Simulation summary

## OsBrCl₃ [P2₁/c]
r2SCAN+rVV10 results
Os 5d electron count per atom (filled states): 6.2
Os 5d-band center vs. VBM (occupied states): -3.00 eV
Br 4p electron count per atom (filled states): 5.2
Br 4p-band center vs. VBM (occupied states): -2.17 eV
Cl 3p electron count per atom (filled states): 5.2
Cl 3p-band center vs. VBM (occupied states): -3.61 eV

## LaY₂N₃ [C2/m]
DFT (r2SCAN) results
N 2p electron count per atom (filled states): 4.1
N 2p-band center vs. VBM (occupied states): -1.40 eV

## Sc₈GaSn₂ [C2/m]
DFT (r2SCAN) results
Sc 3d electron count per atom (filled states): 1.9
occupied Sc 3d band center relative to the Fermi level: -1.20 eV
Ga 4s electron count per atom (filled states): 1.3
occupied Ga 4s band center relative to the Fermi level: -6.70 eV
Ga 4p electron count per atom (filled states): 2.9
occupied Ga 4p band center relative to the Fermi level: -2.00 eV

## C₈H₁₀ClN₃O₂ [P-1]
r2SCAN+rVV10 results
N 2p electron count per atom (filled states): 3.7
N 2p-band center vs. VBM (occupied states): -5.32 eV
Cl 3p electron count per atom (filled states): 5.7
Cl 3p-band center vs. VBM (occupied states): -0.16 eV

## MgZrIrPt [I-4m2]
DFT (r2SCAN) results
Zr 4d electron count per atom (filled states): 3.1
occupied Zr 4d band center relative to the Fermi level: -3.35 eV
Ir 5d electron count per atom (filled states): 8.2
occupied Ir 5d band center relative to the Fermi level: -2.95 eV
Pt 5d electron count per atom (filled states): 9.0
occupied Pt 5d band center relative to the Fermi level: -4.11 eV

## Sr₂Cu₃Si₂ [C2/m]
DFT (r2SCAN) results
Cu 3d electron count per atom (filled states): 9.7
occupied Cu 3d band center relative to the Fermi level: -3.54 eV
Si 3p electron count per atom (filled states): 3.7
occupied Si 3p band center relative to the Fermi level: -3.08 eV

## NaGaCl₄ [P2₁2₁2₁]
r2SCAN+rVV10 results
Ga 4s electron count per atom (filled states): 0.8
Ga 4s-band center vs. VBM (occupied states): -7.44 eV
Ga 4p electron count per atom (filled states): 1.5
Cl 3p electron count per atom (filled states): 5.5
Cl 3p-band center vs. VBM (occupied states): -1.28 eV

## Sc3CoAl5 [Amm2]
DFT (r2SCAN) results
Sc 3d electron count per atom (filled states): 1.9
occupied Sc 3d band center relative to the Fermi level: -1.50 eV
Co 3d electron count per atom (filled states): 8.1
occupied Co 3d band center relative to the Fermi level: -1.52 eV
Al 3p electron count per atom (filled states): 2.4
occupied Al 3p band center relative to the Fermi level: -2.76 eV

## Ac2TcO5 [I4/m]
DFT (r2SCAN) results
Ac 6d electron count per atom (filled states): 1.0
Ac 6d-band center vs. VBM (occupied states): -3.08 eV
Ac 5f electron count per atom (filled states): 0.4
Ac 5f-band center vs. VBM (occupied states): -2.39 eV
Tc 4d electron count per atom (filled states): 4.9
Tc 4d-band center vs. VBM (occupied states): -4.00 eV

## SrAgGe₂ [Pnma]
DFT (r2SCAN) results
Ag 4d electron count per atom (filled states): 9.8
occupied Ag 4d band center relative to the Fermi level: -5.09 eV
Ge 4s electron count per atom (filled states): 1.5
occupied Ge 4s band center relative to the Fermi level: -8.63 eV
Ge 4p electron count per atom (filled states): 3.3
occupied Ge 4p band center relative to the Fermi level: -2.87 eV

## CsTl₂F₃ [Pmc2₁]
r2SCAN+rVV10 results
Cs 5p electron count per atom (filled states): 5.9
Cs 5p-band center vs. VBM (occupied states): -6.44 eV
Tl 6s electron count per atom (filled states): 1.7
Tl 6s-band center vs. VBM (occupied states): -3.15 eV
Tl 6p electron count per atom (filled states): 0.7
Tl 6p-band center vs. VBM (occupied states): -2.93 eV

## MgAl₂O₄ spinel [Fd-3m]
DFT (r2SCAN) results
Al 3p electron count per atom (filled states): 0.7
Al 3p-band center vs. VBM (occupied states): -3.12 eV
O 2p electron count per atom (filled states): 5.3
O 2p-band center vs. VBM (occupied states): -2.04 eV

## Cu₂InSn₂ [C2/c]
DFT (r2SCAN) results
Cu 3d electron count per atom (filled states): 9.7
occupied Cu 3d band center relative to the Fermi level: -3.68 eV
In 5s electron count per atom (filled states): 1.4
occupied In 5s band center relative to the Fermi level: -5.06 eV
In 5p electron count per atom (filled states): 2.0
occupied In 5p band center relative to the Fermi level: -3.42 eV

## C₁₅H₁₇NO [P2₁]
r2SCAN+rVV10 results
C 2p electron count per atom (filled states): 2.9
C 2p-band center vs. VBM (occupied states): -4.26 eV
H 1s electron count per atom (filled states): 0.8
H 1s-band center vs. VBM (occupied states): -5.41 eV
O 2p electron count per atom (filled states): 4.6
O 2p-band center vs. VBM (occupied states): -3.14 eV

## Ca₂Au₃P [Pmm2]
DFT (r2SCAN) results
Au 5d electron count per atom (filled states): 9.8
occupied Au 5d band center relative to the Fermi level: -4.77 eV
P 3p electron count per atom (filled states): 4.4
occupied P 3p band center relative to the Fermi level: -3.31 eV

## GdPdSn [Pnma]
DFT (r2SCAN) results
Gd 5d electron count per atom (filled states): 2.0
occupied Gd 5d band center relative to the Fermi level: -2.31 eV
Gd 4f electron count per atom (filled states): 7.1
occupied Gd 4f band center relative to the Fermi level: -5.59 eV
Pd 4d electron count per atom (filled states): 9.3
occupied Pd 4d band center relative to the Fermi level: -3.28 eV

## Zr8Ta [I4/mmm]
DFT (r2SCAN) results
Zr 4d electron count per atom (filled states): 3.1
occupied Zr 4d band center relative to the Fermi level: -1.46 eV
Ta 5d electron count per atom (filled states): 3.9
occupied Ta 5d band center relative to the Fermi level: -1.61 eV

## BiGeSbO₆ [P312]
DFT (r2SCAN) results
Bi 6s electron count per atom (filled states): 1.9
Bi 6s-band center vs. VBM (occupied states): -8.41 eV
Bi 6p electron count per atom (filled states): 1.2
Bi 6p-band center vs. VBM (occupied states): -4.29 eV
Ge 4s electron count per atom (filled states): 0.6
Ge 4s-band center vs. VBM (occupied states): -8.15 eV

## Sr₂AgPtO₆ [P2₁/c]
DFT (r2SCAN) results
Ag 4d electron count per atom (filled states): 9.3
occupied Ag 4d band center relative to the Fermi level: -3.62 eV
Pt 5d electron count per atom (filled states): 7.2
occupied Pt 5d band center relative to the Fermi level: -4.97 eV
O 2p electron count per atom (filled states): 5.0
occupied O 2p band center relative to the Fermi level: -2.68 eV

## Ca2MgZn9 [R-3m]
DFT (r2SCAN) results
Zn 3d electron count per atom (filled states): 10
occupied Zn 3d band center relative to the Fermi level: -7.62 eV

## K5Mn2S6 [C2/c]
r2SCAN+rVV10 results
K 3p electron count per atom (filled states): 6.0
K 3p-band center vs. VBM (occupied states): -13.61 eV
Mn 3d electron count per atom (filled states): 5.4
Mn 3d-band center vs. VBM (occupied states): -2.91 eV
S 3p electron count per atom (filled states): 5.0
S 3p-band center vs. VBM (occupied states): -2.32 eV

## Cs₃W₂OCl₁₀ [I4/mmm]
r2SCAN+U+rVV10 results
Cs 5p electron count per atom (filled states): 6.0
Cs 5p-band center vs. VBM (occupied states): -6.93 eV
W 5d electron count per atom (filled states): 3.7
W 5d-band center vs. VBM (occupied states): -3.81 eV
O 2p electron count per atom (filled states): 4.7
O 2p-band center vs. VBM (occupied states): -5.41 eV

## SrCuF₆ [R-3m]
DFT (r2SCAN) results
Cu 3d electron count per atom (filled states): 8.6
occupied Cu 3d band center relative to the Fermi level: -4.38 eV
F 2p electron count per atom (filled states): 5.6
occupied F 2p band center relative to the Fermi level: -2.31 eV

## CaAg2ZnIn [Imm2]
DFT (r2SCAN) results
Ag 4d electron count per atom (filled states): 9.8
occupied Ag 4d band center relative to the Fermi level: -5.08 eV
Zn 3d electron count per atom (filled states): 10
occupied Zn 3d band center relative to the Fermi level: -7.53 eV
In 5s electron count per atom (filled states): 1.6
occupied In 5s band center relative to the Fermi level: -5.46 eV